According to r2SCAN+U, Gd2V2O7 (C2) has an effective density of states in the valence band at 300 K of 1.3e+20 per cm³, an energy separation to the next valence band of the same spin of 0.04 eV and an energy separation between the spin-up and spin-down valence-band maxima of 2.59 eV.

At the DFT-r2SCAN level, PtCrHfO6 (P42nm) shows an effective density of states in the valence band at 300 K of 3.5e+19 per cm³, an energy separation to the next valence band of the same spin of 0.00 eV and an energy separation between the spin-up and spin-down valence-band maxima of 0.36 eV.

At the r2SCAN+U level, BaMn2FeSi2O9 (C2) shows an effective density of states in the valence band at 300 K of 6.6e+20 per cm³, an energy separation to the next valence band of the same spin of 0.05 eV and an energy separation between the spin-up and spin-down valence-band maxima of 0.88 eV.

According to r2SCAN+U, Zn3Co2Fe12O24 (Imm2) has an effective density of states in the valence band at 300 K of 2.3e+20 per cm³, an energy separation to the next valence band of the same spin of 0.00 eV and an energy separation between the spin-up and spin-down valence-band maxima of 0.19 eV.

According to r2SCAN+U, LiCrGe2O6 (C2/c) has an effective density of states in the valence band at 300 K of 4.4e+20 per cm³, an energy separation to the next valence band of the same spin of 0.06 eV and an energy separation between the spin-up and spin-down valence-band maxima of 1.08 eV.

According to DFT-r2SCAN, Ag3IrF7 (Cm) has an effective density of states in the valence band at 300 K of 2.3e+20 per cm³, an energy separation to the next valence band of the same spin of 0.13 eV and an energy separation between the spin-up and spin-down valence-band maxima of 0.16 eV.

According to r2SCAN+rVV10, C22H20CuN4O6 (P-1) has an effective density of states in the valence band at 300 K of 7.3e+20 per cm³, an energy separation to the next valence band of the same spin of 0.81 eV and an energy separation between the spin-up and spin-down valence-band maxima of 0.71 eV.

At the r2SCAN+U+rVV10 level, TlCo2CrCl8 (R-3) shows an effective density of states in the valence band at 300 K of 9.3e+20 per cm³, an energy separation to the next valence band of the same spin of 0.00 eV and an energy separation between the spin-up and spin-down valence-band maxima of 0.09 eV.

At the DFT-r2SCAN level, Na3Mg2NpO6 (C2/m) shows an effective density of states in the valence band at 300 K of 1.1e+21 per cm³, an energy separation to the next valence band of the same spin of 0.52 eV and an energy separation between the spin-up and spin-down valence-band maxima of 1.94 eV.

At the DFT-r2SCAN level, KLuFeS3 (Cm) shows an effective density of states in the valence band at 300 K of 2e+20 per cm³, an energy separation to the next valence band of the same spin of 0.21 eV and an energy separation between the spin-up and spin-down valence-band maxima of 0.11 eV.

At the r2SCAN+rVV10 level, Fr2KGdBr6 (Fm-3m) shows an effective density of states in the valence band at 300 K of 5.9e+20 per cm³, an energy separation to the next valence band of the same spin of 0.00 eV and an energy separation between the spin-up and spin-down valence-band maxima of 0.00 eV.

According to r2SCAN+U, V4O7 (P-1) has an effective density of states in the valence band at 300 K of 7.1e+19 per cm³, an energy separation to the next valence band of the same spin of 0.15 eV and an energy separation between the spin-up and spin-down valence-band maxima of 2.29 eV.